formula, space group, system, functional, remark, result
CsSc12Si2Te12, P2/m, -, r2SCAN+rVV10, -, bulk modulus B0 43 GPa
SrZn2F6, P-31m, -, r2SCAN, -, 1D u_rms(Sr) at 0 K 0.043 Å; 1D u_rms(Zn) at 0 K 0.044 Å; 1D u_rms(F) at 0 K 0.068 Å
TaP4S4Cl5, P-1, -, r2SCAN+rVV10, -, average volume of tantalum atoms by Bader partitioning 11.1 Å^3; average volume of phosphorus atoms by Bader partitioning 19.0 Å^3; average volume of sulfur atoms by Bader partitioning 27.3 Å^3; average volume of chlorine atoms by Bader partitioning 30.5 Å^3
Sr2VO(PO4)2, Cc, -, r2SCAN+U shifted to the HSE06 gap, -, static index of refraction (electronic only) 1.81; ε∞ 3.26; 589 nm refractive index 1.84; optical anisotropy Δn in the long-wavelength limit 0.113; birefringence at 589 nm 0.129; Abbe number (νd) 33
Ag2SnF6, P-31m, -, r2SCAN, without LO-TO splitting, ω_max(Γ) 563 cm-1
Ba8In3, Pm-3m, -, r2SCAN, -, electric field gradient Vzz at Ba 8.29 ×10²¹ V/m²; asymmetry parameter η of the Ba EFG tensor 0.00; magnitude of the Ba quadrupole coupling constant 47.3 MHz; max. NQR freq. (Ba) 23.7 MHz; electric field gradient Vzz at In -3.52 ×10²¹ V/m²; asymmetry parameter η of the In EFG tensor 0.00
YMg(111) on top of Mg4Ta2O9(0001), -, -, r2SCAN+rVV10, -, closest atomic contact across the interface 2.43 Å; interfacial dipole 1.40 eV
Ca2CrSbO6, P2_1/m, -, r2SCAN+U, -, 1D u_rms(Ca) at 0 K 0.047 Å; 1D u_rms(Cr) at 0 K 0.036 Å; 1D u_rms(Sb) at 0 K 0.027 Å; 1D u_rms(O) at 0 K 0.055 Å
Ca2GaIrO6, C2/m, -, r2SCAN shifted to the HSE06 gap, -, index of refraction at 589 nm for light polarized 39° from the c-axis 1.62; index of refraction at 24° to the a-axis for a wavelength of 589 nm 1.85; refractive index at 589 nm for light polarized at 37° to b 2.72
La3(TeO6)(BO3), P63, at 300 K, r2SCAN, -, force from third-order IFCs as % of that from second-order IFCs at classical thermal displacements 13; Γ_4ph as a percentage of Γ_total for heat-carrying phonons 6; coherence contribution to lattice thermal conductivity in percent 13
CdCN2, R-3m, (01-12) surface, band alignment in G0W0 (on r2SCAN's bands), -, "E_vac − E_VBM (G0W0, lowest-energy surface) 6.36 eV; surface EA (G0W0) 2.14 eV"
Hf5Ge4, Pnma, -, r2SCAN, -, 1D u_rms(Hf) at 298 K 0.066 Å; 1D u_rms(Ge) at 298 K 0.070 Å